First-principles data

crystal, space group, system, method, remark, total magnetic moment per atom [Bohr magnetons per atom]
CuMnS2, "R3m, #160", -, r2SCAN, the magnetic order is undecided, 1.0
GdCN2F, "Cmcm, #63", -, M05-2X, -, 1.4
FeGeOS, P212121, -, r2SCAN, -, 0.0
NiSc7Cl12, "R-3, #148", -, r2SCAN, -, 0.1
Ni2HfTe3, P21/m, -, r²SCAN+rVV10, -, 0.1
D019 MoCo3, P63/mmc, -0.5% biaxial strain in the (0001) plane, r2SCAN, -, 0.4
MnAl6Ge2, "P-62m, #189", at the lattice parameters of MnAl6Sn2, LDA, -, 0.0
Ni3Pd2Pt6, P-1, -, r2SCAN, -, 0.5
CdZn3Se4, "P-43m, #215", -, HSE06, -, 0.0
MoPt9Sn2, "P4/mmm, #123", -, r2SCAN, -, 0.1
SrGd2Se4, "I-42d, #122", -, r2SCAN, -, 0.0
Sc4ZrFe5, "P4/mmm, #123", -, PBEsol, -, 0.2
Ni4Pt3, "Imm2, #44", at the lattice parameters of Rh4Pt3, PBEsol, -, 0.6
Y4CdGa3, "Imm2, #44", -, r2SCAN, -, 0.1
Co2FeRuS5, "C2/m, #12", -, r²SCAN+rVV10, -, 0.0
Gd2CF2, "P-3m1, #164", -, r2SCAN, -, 0.0
Sr3SbBO3, "P63/mmc, #194", -, r²SCAN+rVV10, -, 0.0
YSc2Al9, "Cmmm, #65", -, r2SCAN, -, 0.0
Fe6Ni5Rh, "Cmmm, #65", -, r2SCAN, -, 1.8
Rb2Sr2GeNb2O10, "Ccce, #68", -, r2SCAN, -, 0.0
MgGaSbSe, "Pmm2, #25", -, r²SCAN+rVV10, -, 0.0
FeIr7, "Fm-3m, #225", -, PBEsol, not the ground state, 0.4
Sr2MnInS5, "Cmc21, #36", -, r2SCAN, -, 0.0
V4Cr3Fe, "P4/mmm, #123", -, r2SCAN, -, 0.2
PbZrS3, "Pnma, #62", -, HSE06+D3, -, 0.0
CeUSb2, "P-3m1, #164", -, r2SCAN, -, 1.0
Y2UAs3, "I4/mmm, #139", -, r2SCAN, -, 0.4
VMnAl2, "P4/mmm, #123", -1.5% isotropic strain within the (001) plane, LDA, -, 0.5
AcVO3, "Pm-3m, #221", -, r2SCAN, -, 0.0
Na2USnCl8, "P2/m, #10", -, r²SCAN+U, -, 0.2
NiPt4, "C2/m, #12", -, rVV10+SOC, -, 0.3
Ni9InAl2, P4/mmm, -, r2SCAN, -, 0.2